Simulation summary

When Fe₂In (space group #164) (in the unit cell of Fe₂Al) is calculated with revTPSS, the magnetic moment per atom is 1.51 μB/atom.
We ran r²SCAN on KHg(SO₄)₂ (space group #147) and found that its magnetic moment per atom is 0.08 μB/atom.
When Y₃AlO (space group #221) is calculated with r²SCAN, the magnetic moment per atom is 0.00 μB/atom.
When KMnP3O9 (space group P-6c2) is calculated with r2SCAN+U, the magnetic moment per atom is 0.00 μB/atom.
We ran r²SCAN on Ag₂CuNbTe₄ (space group #111) and found that its magnetic moment per atom is 0.00 μB/atom.
We ran r2SCAN+U+rVV10 on K₃Ti₂Cl₉ (space group #36) and found that its magnetic moment per atom is 0.00 μB/atom.
When RbMn(SO₄)₂ (space group #12) is calculated with r2SCAN+U, the magnetic moment per atom is 0.00 μB/atom.
We ran PBEsol on Ta2Mn2Cr3Ru (space group Pmmm) (remark: doubtful) and found that its magnetic moment per atom is 0.26 μB/atom.
We ran r²SCAN on Zn3TeS2 (space group Cc) and found that its magnetic moment per atom is 0.00 μB/atom.
We ran r²SCAN on GaCr₃Se₆ (space group #156) and found that its magnetic moment per atom is 0.89 μB/atom.
We ran r²SCAN on MgTa4Ru5 (space group P4/mmm) and found that its magnetic moment per atom is 0.10 μB/atom.
We ran r2SCAN+U on RbKCrO₃ (space group #2) and found that its magnetic moment per atom is 0.33 μB/atom.
We ran r²SCAN on HfZr₃Cu₂ (space group #123) and found that its magnetic moment per atom is 0.15 μB/atom.
When PtAu₂F₈ (space group #2) is calculated with r2SCAN+rVV10, the magnetic moment per atom is 0.00 μB/atom.
We ran r²SCAN on Co₆Al₅Ge (space group #65) and found that its magnetic moment per atom is 0.00 μB/atom.
We ran LDA on MoTlF₆ (space group #148) and found that its magnetic moment per atom is 0.12 μB/atom.
When Y₁₂Fe₆Ga (space group #204) is calculated with r²SCAN, the magnetic moment per atom is 0.47 μB/atom.
When PaOI₃ (space group #63) is calculated with r2SCAN+rVV10, the magnetic moment per atom is 0.00 μB/atom.
We ran AM05 on Fe₆PtNi (space group #139) and found that its magnetic moment per atom is 2.00 μB/atom.
When FeCo₂Ni₅ (space group #55) is calculated with r²SCAN, the magnetic moment per atom is 1.26 μB/atom.
We ran r²SCAN on Dy₅Zn₃ (space group #123) (remark: 4f moments left out; the magnetic order is undecided) and found that its magnetic moment per atom is 0.17 μB/atom.
When VMnRuGa (space group #216) is calculated with r²SCAN, the magnetic moment per atom is 0.00 μB/atom.
When ZrNi₃As₂ (space group #12) is calculated with r2SCAN+rVV10, the magnetic moment per atom is 0.00 μB/atom.
We ran r²SCAN on ZrNb5C5 (space group Cm) and found that its magnetic moment per atom is 0.00 μB/atom.
We ran rSCAN on Sr2HfRuO6 (space group C2/m) (at 10 GPa) and found that its magnetic moment per atom is 0.20 μB/atom.
When Zr₄MoRu₃ (space group #123) is calculated with r²SCAN, the magnetic moment per atom is 0.00 μB/atom.
When RbCu₂HfCl₈ (space group #2) is calculated with r2SCAN+rVV10, the magnetic moment per atom is 0.00 μB/atom.
We ran r²SCAN on Zr₂AuGa (space group #123) and found that its magnetic moment per atom is 0.11 μB/atom.
We ran r²SCAN on Cu₃S₂Cl₂ (space group #10) and found that its magnetic moment per atom is 0.00 μB/atom.
We ran r2SCANh on Ti7GeNb8Sb8O48 (space group P1) and found that its magnetic moment per atom is 0.00 μB/atom.
We ran r²SCAN on Y₂Fe₃Ga₉ (space group #63) and found that its magnetic moment per atom is 0.00 μB/atom.
When Eu (space group #194) is calculated with WC, the magnetic moment per atom is 7.54 μB/atom.